1. C13H23BrO (No. 4): r2SCAN+rVV10 E above hull 73 meV/atom, cohesive energy Ec 4.37 eV per atom, theoretical density 1.49 g/cc
2. MgSc2ZrN4 (No. 123): r2SCAN net magnetization 0.00 μB per atom
3. rocksalt europium selenide (No. 225): r2SCAN+rVV10 plasma energy 1.00 eV, RMS Fermi velocity 2.11 ×10⁵ m/s, λ × ρ0 118 ×10⁻¹⁶ Ω m², current spin polarization 96 %
4. ZnV3O8 (Cm): r2SCAN+U E above hull 62 meV/atom, theoretical density 4.19 g/cc
5. Y3VB7 (No. 63): r2SCAN mean Bader basin volume V_Bader of Y 13.8 Å³, mean Bader basin volume V_Bader of V 9.4 Å³, mean Bader basin volume V_Bader of B 11.2 Å³
6. Ti3Ru4Al (No. 47), neutral antisite Ru on the Al sublattice (Ru_Al), 32-atom host supercell: HSE12s (remark: doubtful: the average over energy may be far from the value at the Fermi level itself, and can even change the other way) density of states within about 0.4 eV of the Fermi energy 0.279 states/eV per atom
7. AlB2-type scandium diboride, Ca-on-Sc substitution (Ca_Sc), 1 of 8 replaced: TM density of states within about 0.4 eV of the Fermi energy 0.293 states/eV per atom
8. ScAgS2 (R-3m): r2SCAN+D3(BJ) calculated electronic band gap 1.69 eV
9. Zn2B2O5 (No. 2): r2SCAN me* (9° from a*) 0.39 m₀, effective mass of electrons at an angle of 8° to the crystallographic c axis 0.47 m₀, electron effective mass at 10° from the normal to the ac plane 0.49 m₀
10. Ti4VN4 (No. 87): r2SCAN titanium 3d occupation number per atom 2.6, centroid of the occupied Ti 3d PDOS (EF = 0) -3.63 eV, vanadium 3d occupation number per atom 3.7, centroid of the occupied V 3d PDOS (EF = 0) -2.12 eV, nitrogen 2p occupation number per atom 4.2, centroid of the occupied N 2p PDOS (EF = 0) -5.69 eV
11. Ta3MoO6 (No. 146): r2SCAN lowest zone-centre optic mode frequency (negative when imaginary) -131.8 cm⁻¹
12. LiTlCe2S4 (No. 63): r2SCAN+rVV10 shifted to the HSE06 gap refractive index along the a axis at 589 nm 2.30, b-axis refractive index at 589 nm 2.29, refractive index n in the crystallographic c direction at λ = 589 nm 2.26
13. MgScAg2 (No. 123), at the lattice parameters of MgYAg2: optB88-vdW density of states within about 0.2 eV of the Fermi energy 0.654 states/eV per atom, mean carrier speed at the Fermi energy 5.059 10⁵ m/s
14. amorphous Sc2O3, P-on-Sc substitution (P_Sc), avg. over sites: HSE06 (remark: this method failed its lab check; a learned potential made the glass; only 3 of 6 sites gave a value) defect U_eff, charge state 0 2.55 eV
15. LiZr2S3 (No. 182): r2SCAN volume per atom 17.3 Å3/atom
16. AlPO4 (P63mc): r2SCAN (remark: signs depend on the cell's orientation) SHG tensor component d33 -0.22 pm/V, SHG tensor component d31 0.13 pm/V
17. F-43m InAs(111)A on P63mc CdS(0001)B: r2SCAN+rVV10 with HSE06 band edges valence-band offset (InAs minus CdS) 1.11 eV, conduction-band offset (InAs minus CdS) -0.789 eV
18. Zn2SeS (R3m), Al on Zn's site, site 3a at 0 0 0: r2SCAN with HSE06 band edges ε(+1/0) − Ev 2.58 eV, Ec − ε(+1/0) 0.03 eV
19. SnS on ZrNI: HSE06 with r2SCAN's spin-orbit shift calculated band gap Eg of ZrNI 1.168 eV, calculated band gap Eg of SnS 2.126 eV
20. Sr2MgAu3Sn4 (No. 115): r2SCAN orbital-resolved DOS at EF for Sr 4d (eV⁻¹ per Sr atom) 0.26, orbital-resolved DOS at EF for Au 5d (eV⁻¹ per Au atom) 0.10, orbital-resolved DOS at EF for Sn 5s (eV⁻¹ per Sn atom) 0.052, orbital-resolved DOS at EF for Sn 5p (eV⁻¹ per Sn atom) 0.53
21. HfCd (No. 129): r2SCAN bulk modulus 88 GPa
22. Li2NiO2 (No. 71): PBEsol lowest zone-centre optic mode frequency (negative when imaginary) 262.3 cm⁻¹, mean phonon thermal conductivity κph at a temperature of 300 K 26.73 W/(m·K), isotropic average of the lattice thermal conductivity tensor at 300 K in the absence of isotopic disorder 27.71 W/(m·K)
23. tetragonal spinel lithium zinc niobate (No. 95): r2SCAN (remark: signs depend on the cell's orientation) electronic part of the linear electro-optic coefficient r41 0.00 pm/V
24. Zr2N2S (P63/mmc): HSE06 high-frequency dielectric constant ε∞ 7.97, refractive index (RI) 2.82, Δn 0.007, normal-incidence reflectance below the band gap 0.227, αel 12.2 Å³ per formula unit
25. K2AlHF4 (No. 123): r2SCAN E above hull 19 meV/atom, cohesive energy Ec 4.27 eV per atom, theoretical density 2.42 g/cc
26. 15R-SiC (R3m): r2SCAN temperature derivative of thermal pressure in the a direction at 300 K 1.6 MPa/K, ∂Pb/∂T at constant strain at 300 K 1.6 MPa/K, c-axis thermal pressure coefficient at 300 K 1.6 MPa/K
27. BaAsP2 (No. 2): HSE06 cell length a 4.847 Å, lattice parameter b 7.055 Å, cell parameter along the c axis 7.097 Å, theoretical density 4.417 g/cc, average nearest-neighbour interatomic distance 2.469 Å
28. Nb2PdSe4S2 (C2/m): r2SCAN+rVV10 centroid of the occupied S 3p PDOS (EF = 0) -3.34 eV
29. MoNi3 (No. 194): PBEsol (remark: without LO-TO splitting) highest Γ-point phonon frequency 275 cm⁻¹
30. La2Ir3ZnGe4 (No. 115): r2SCAN ε2^inter(0.5 eV) 66, ε2^inter(0.75 eV) 51, ε2^inter(1 eV) 30, ε2^inter(1.25 eV) 31, ε2^inter(1.5 eV) 21, ε2^inter(2 eV) 12
31. V4GaAl (No. 123): r2SCAN orbital-resolved DOS at EF for V 3d (eV⁻¹ per V atom) 1.42, orbital-resolved DOS at EF for Ga 4s (eV⁻¹ per Ga atom) 0.028, orbital-resolved DOS at EF for Ga 4p (eV⁻¹ per Ga atom) 0.16, orbital-resolved DOS at EF for Al 3p (eV⁻¹ per Al atom) 0.13
32. ZrTiSi (I4/mmm): HSE06 lowest zone-centre optic mode frequency (negative when imaginary) 145.4 cm⁻¹